First-principles data

Formula	Symmetry	Theory	Remark	Result
PtS2	C2/m	rev-vdW-DF2	-	conventional cell volume 232.1 Å³; number of formula units Z 4
PbSb	I-4m2	PBE	-	conventional cell volume 126.7 Å³; number of atoms in the cell 4
Ag2ZnSiS2Te2	Pm	PET-MAD-S 1.6 (machine-learned potential)	-	conventional cell volume (16 atoms) 399.4 Å³; volume per atom 24.96 Å³
monoclinic VReAs2 (vanadium rhenium arsenide)	P21/m, no. 11	r²SCAN	-	conventional cell volume 126.4 Å³; number of atoms in the cell 8
tetragonal intermetallic MgNiAl3	P4/mmm, no. 123	r²SCAN	-	conventional cell volume 152.5 Å³; number of formula units Z 2
CoC2N2SeS	Cm	vdW-DF2	doubtful	conventional cell volume (Z = 2) 245.9 Å³
orthorhombic Cu2SnS2Se	Cmc21, no. 36	r2SCAN+rVV10	-	conventional cell volume 497.7 Å³; number of atoms in the cell 24
triclinic C11H13N3O9Zn	P-1, no. 2	r2SCAN+rVV10	-	conventional cell volume 697.8 Å³; number of atoms in the cell 74; volume per atom 9.430 Å³
monoclinic Ca2Li8As3P	Pm, no. 6	r²SCAN	-	conventional cell volume 245.3 Å³; number of atoms in the cell 14; volume per atom 17.52 Å³
triclinic Ga3NPBi	P1, no. 1	r²SCAN	-	conventional cell volume 118.6 Å³; number of atoms in the cell 6
tetragonal intermetallic Ti4V2Cu3	I4/mmm, no. 139	PBE	-	conventional cell volume (18 atoms) 261.5 Å³; volume per atom 14.53 Å³
monoclinic Ta2I2F11	C2, no. 5	r2SCAN+D3(BJ)	doubtful	conventional cell volume (30 atoms) 525.4 Å³
K2MnAlO4	I-4	r2SCAN+U	-	conventional cell volume (Z = 2) 230.9 Å³
Hf2W3Mn	R-3m	HSE06	-	conventional cell volume (hexagonal axes, 18 atoms) 307.2 Å³
fcc Ir	-	AM05	-	conventional cell volume (4 atoms) 55.87 Å³
tetragonal LiBa2CuO4 (lithium barium copper oxide)	P4/mmm, no. 123	r2SCAN+rVV10	-	conventional cell volume 120.2 Å³; number of atoms in the cell 8; volume per atom 15.03 Å³
Pt4Cu5Al	P4/m	r²SCAN	-	conventional cell volume 132.3 Å³; number of formula units Z 1
tetragonal intermetallic Zr2Sn	I4/mmm, no. 139	PET-OMAD-S (machine-learned potential)	-	conventional cell volume (Z = 2) 130.9 Å³
BaMgMoO5	P-1	r²SCAN	-	conventional cell volume (80 atoms) 1250 Å³
orthorhombic Y3NbO7 (yttrium niobium oxide)	Cmmm, no. 65	PBE	-	conventional cell volume (Z = 2) 300.6 Å³
Heusler TbCu2In	-	r²SCAN	-	conventional cell volume (Z = 4) 286.6 Å³
Ag2MnTeO6	R-3	PBE	-	conventional cell volume (hexagonal axes) 346.8 Å³; number of atoms in the cell 30
monoclinic SrAg4CaO4 (strontium silver calcium oxide)	C2, no. 5	PBE	-	conventional cell volume (20 atoms) 378.1 Å³
monoclinic TaVIr2Si2 (tantalum vanadium iridium silicide)	Pm, no. 6	r²SCAN	-	conventional cell volume 394.1 Å³; number of atoms in the cell 24; volume per atom 16.42 Å³
2H-SnS2	-	r2SCAN+rVV10	-	conventional cell volume 69.10 Å³; number of atoms in the cell 3
orthorhombic Ba2Cd2Au4ZnCu	C222, no. 21	HISS	-	conventional cell volume (Z = 2) 491.9 Å³
wurtzite CoO	P63mc	r2SCAN+U	-	conventional cell volume 47.72 Å³; number of formula units Z 2
tetragonal LaCo2B2 (lanthanum cobalt boride)	I4/mmm, no. 139	r²SCAN	-	conventional cell volume (Z = 2) 131.9 Å³; volume per atom 13.19 Å³
zinc-blende SiGe	F-43m, no. 216	r²SCAN	-	conventional cell volume 170.5 Å³; number of formula units Z 4
hexagonal intermetallic CoFe	P-6m2, no. 187	SevenNet-0 (machine-learned potential)	-	conventional cell volume 22.67 Å³; number of formula units Z 1
hexagonal Ti2NCl	P-6m2, no. 187	PET-OMAD-S (machine-learned potential)	-	conventional cell volume (4 atoms) 47.66 Å³
monoclinic Na3ThPu2Se6 (sodium thorium plutonium selenide)	C2/m, no. 12	r2SCAN+rVV10	-	conventional cell volume (Z = 2) 643.2 Å³; volume per atom 26.80 Å³